Simulation summary

Compound, Space group, System, Method, Remark, Mean electron effective mass [electron masses], experiment
tetragonal Ca3SnTe4, "P4/mmm, No. 123", -, r²SCAN+rVV10, -, 0.18, -
monoclinic Na2UO3, "C2/m, No. 12", -, r²SCAN+U, -, 6.00, -
trigonal SrBaPCl, "P3m1, No. 156", -, mTASK, -, 0.93, -
orthorhombic Sr4Fe4O11, "Cmmm, No. 65", -, r²SCAN+U, -, 1.30, -
rhombohedral K4SeS, "R-3m, No. 166", -, r²SCAN+rVV10, -, 0.36, -
triclinic C18H8B2N4S4, "P-1, No. 2", -, r²SCAN+rVV10, -, 8.10, -
rhombohedral Bi2FeInO6, "R3, No. 146", -, r²SCAN+U, -, 15.00, -
hexagonal LaHS, "P63/mmc, No. 194", -, DFT (r2SCAN), -, 0.48, -
cubic NaCaTlSn, "F-43m, No. 216", -, DFT (r2SCAN), -, 0.14, -
monoclinic lead selenide (PbSe), "Cm, No. 8", -, r²SCAN+rVV10, -, 0.31, PbSe (Fm-3m): electron mass = 0.07 m_e (300 K)
trigonal Mg2CdZn3Te6, "P3m1, No. 156", -, DFT-LDA, -, 0.10, -
monoclinic Sr6Se5, "C2/m, No. 12", -, r²SCAN+rVV10, -, 0.56, -
CaSn2Se3, Immm, -, DFT (r2SCAN), -, 0.18, -
monoclinic CaIn2SiO6, "Cc, No. 9", pressurized to 4 GPa, DFT (r2SCAN), -, 0.37, -
triclinic C10H8Br2Cl2N2Pd, "P-1, No. 2", pressurized to 1 GPa, r²SCAN+D3(BJ)-ATM, doubtful, 7.00, -
Cs2PtF5, P4/mmm, -, DFT (r2SCAN), -, 0.47, -
orthorhombic BaAc2NpN5, "Immm, No. 71", -, DFT (r2SCAN), -, 7.50, -
monoclinic AgPH2Se2, "C2/m, No. 12", -, r²SCAN+rVV10, -, 0.52, -
tetragonal FrRbK2OCl2, "I4mm, No. 107", -, r²SCAN+D3(BJ)-ATM, -, 0.41, -
trigonal TiW2O8, "P-3m1, No. 164", in the ZrW2O8 lattice, r²SCAN+rVV10, -, 0.99, -
NbSe2Cl2, -, "sheet, -1% in-plane uniaxial strain perpendicular to the shortest lattice vector", HSE12, -, 1.22, -
monoclinic Mg2Zn2S2SeTe, "Pm, No. 6", -, PBEsol+D3(BJ), -, 0.19, -
Ce3AgGeS7, P63, -, DFT (r2SCAN), -, 36.00, -
monoclinic C6H10F6N2Si, "P2/c, No. 13", pressurized to 8 GPa, HSE06+D3, -, 1.43, -